Computed values

| Compound | Theory | Inverse range of the screening [Å⁻¹] |
|---|---|---|
| rhombohedral β-copper thiocyanate | a fit to the RPA's screening (on r2SCAN's bands) | 1.24 |